DFT results

## FeCu4Se3S [Cm]
HSE06 results
remark: another spin order may be lower
total magnetic moment: 4.00 μB per formula unit

## CoPt2 intermetallic [P63mc, No. 186]
PBEsol results
net moment: 0.00 μB/formula unit

## BPTeSe3 [P1, No. 1]
r²SCAN+rVV10 results
remark: the magnetic order is undecided
net magnetic moment: 0.15 μB/formula unit

## K3Pu2O5F2 [I4/mmm]
r²SCAN results
net magnetic moment: 0.00 μB per formula unit

## LiY2Ga3 intermetallic [P3m1, No. 156]
r²SCAN results
magnetic moment: 0.00 μB/formula unit

## Ni2GeO4F2 [Pnma]
vdW-DF-C09 results
remark: another spin order may be lower
magnetic moment: 1.94 μB per formula unit

## Ti2AuBe2 intermetallic [P4/mbm, No. 127]
r²SCAN results
magnetic moment: 0.00 μB per formula unit

## Co3Pd2Pt3 intermetallic [P3m1, No. 156]
PBEsol results
remark: another spin order may be lower
total magnetization per formula unit: 7.45 μ_B

## TiTa8W2 intermetallic [C2/m, No. 12]
PBEsol results
net magnetic moment: 0.00 μB per formula unit

## niobium chromium nitride (Nb5CrN6) [C2/m, No. 12]
r²SCAN results
remark: not the ground state
total magnetic moment: 2.96 μB per formula unit

## Ta16SiC8As7 [P-6m2, No. 187]
r²SCAN results
net magnetic moment: 0.00 μB/formula unit

## Ca2NiSi2 [C2/m]
r²SCAN results
total magnetic moment: 0.00 μB/formula unit

## barium strontium calcium phosphide (BaSrCaP2) [Cmc21, No. 36]
r²SCANh results
total magnetic moment: 0.00 μB/formula unit

## BeGaSiBN4 [I-4]
r²SCAN results
magnetic moment: 0.00 μB per formula unit

## fct iron platinum
r²SCAN0 results
remark: in its own antiferromagnetic order
total magnetization per formula unit: 0.00 μ_B

## cesium silver bromide (CsAgBr2) [Cmcm, No. 63]
optB86b-vdW results
magnetic moment: 0.00 μB/formula unit

## MnFe2B4 [Immm]
r²SCAN results
magnetic moment: 0.00 μB per formula unit

## BaHfAl [Cmcm]
r²SCAN results
total magnetic moment: 0.04 μB per formula unit

## titanium vanadium chloride (TiV2Cl6) [P-31m, No. 162]
r²SCAN+U+rVV10 results
remark: the magnetic order is undecided
magnetic moment per formula unit: 4.00 μB

## strontium rhodium oxide (SrRhO3) [Imma, No. 74]
r²SCAN results
total spin moment: 1.0 μB/formula unit

## zinc diphosphate [P-1, No. 2]
HSE06 results
total magnetization per formula unit: 0.00 μ_B

## CePt intermetallic [Cmcm, No. 63]
r²SCAN0 results
remark: in its own antiferromagnetic order
net magnetic moment: 0.00 μB per formula unit

## Na2Ba2YB3N6 [Fmmm, No. 69]
HSE06 results
magnetic moment: 0.00 μB per formula unit

## La5Si2As [I4/mcm, No. 140]
r²SCAN results
total spin moment: 1.83 μB per formula unit